{"compound": "beta-MoNi4", "method": "MACE-MPA-0 (machine-learned potential)", "volume of the conventional unit cell [Å³]": 117.7, "number of atoms in the cell": 10}
{"compound": "orthorhombic MgIn2Ga", "space_group": "Cmc2_1", "method": "r²SCAN", "unit-cell volume [Å³]": 731.5, "number of atoms in the cell": 32, "volume per atom [Å³]": 22.86}
{"compound": "monoclinic HfAu4Cd", "space_group": "C2/m", "method": "HISS", "unit cell volume (12 atoms) [Å³]": 221.6, "volume per atom [Å³]": 18.46}
{"compound": "trigonal AuBiS2", "space_group": "P3m1", "method": "revPBE+D3(BJ)", "unit-cell volume (4 atoms) [Å³]": 101.1}
{"compound": "β-tantalum metal", "space_group": "P4_2/mnm", "method": "r²SCAN", "volume of the unit cell [Å³]": 552.9, "number of atoms in the cell": 30}
{"compound": "monoclinic SnGeBi4Te8", "space_group": "Cm", "method": "rev-vdW-DF2", "cell volume [Å³]": 936.3, "number of atoms in the cell": 28}
{"compound": "matlockite-type SrFCl", "space_group": "P4/nmm", "method": "PBEsol", "volume of the unit cell [Å³]": 115.3, "number of formula units Z": 2}
{"compound": "tetragonal Ca3Ag2In", "space_group": "P4/mmm", "method": "LDA", "volume of the unit cell [Å³]": 143.2, "number of atoms in the cell": 6}